Calculated properties

## Na-Ba-In compound Na2Ba2In (space group I4/mmm, tetragonal)
G0W0 from r2SCAN results
hot-electron lifetime at 2 eV (G0W0): 3.13 fs
G0W0 electron inelastic scattering length at 2 eV: 1.1 nm
G0W0 electron inelastic scattering length at 5 eV: 0.4 nm
G0W0 hole lifetime at 2 eV: 1.7 fs
hole IMFP at 2 eV (G0W0): 0.6 nm